Computed values

With DFT (PBEsol), we obtain for Fe2Mn3Pt in P3m1 (remark: not the ground state; doubtful) a unit-cell volume of 68.01 Å³ and a number of formula units Z of 1.
Calculations on AgCs2I5 in Fmmm with r²SCAN+rVV10 yield a unit-cell volume of 1462 Å³ and a number of atoms in the cell of 32.